Computed values

Task: estimate the r2SCAN, initial state alone result for TiSe3 [P2_1/m, #11] (element: Se).
Answer: site-averaged Se 3d5/2 BE (initial-state approximation) 53.75 eV and initial-state ΔEB of Se 3d5/2 (max − min over sites) 0.91 eV